First-principles data

Formula  Space group  Theory  Result
Cd2STe  P3m1  PBEsol  cell volume (8 atoms) 233.5 Å³
LaAuZnSb2 (lanthanum gold zinc antimonide)  P3m1  r2SCAN  cell volume V 139.4 Å³; number of atoms in the cell 5; volume per atom 27.87 Å³
SrCa3S4  R-3m  LDA  conventional cell volume (hexagonal axes) 543.8 Å³; number of formula units Z 3
intermetallic MgHfZnCd  Amm2  r2SCAN  volume of the unit cell (16 atoms) 304.8 Å³
TlCaO2Br  P21/m  r2SCAN  volume of the conventional unit cell (10 atoms) 224.3 Å³
HZO (HfZrO4)  R-3m  PBE  unit cell volume (hexagonal axes, 18 atoms) 198.5 Å³
BaHf(BO3)2  C2/c  PBE  unit cell volume 490.4 Å³; number of atoms in the cell 40
CaGaGeH  P3m1  PBEsol  conventional cell volume 67.90 Å³; number of formula units Z 1
TiPd2In  Fm-3m  LAK  volume of the unit cell 278.3 Å³; number of formula units Z 4
norsethite BaMgC2O6  R-3c  LDA  volume of the conventional unit cell (hexagonal axes) 697.2 Å³; number of atoms in the cell 60
MoReS2Te2  Imm2  r2SCAN  unit cell volume 532.3 Å³; number of formula units Z 4; volume per atom 22.18 Å³
TiGeSi2O8  Immm  rigid-ion Morse (force field)  cell volume 218.8 Å³; number of formula units Z 2; volume per atom 9.117 Å³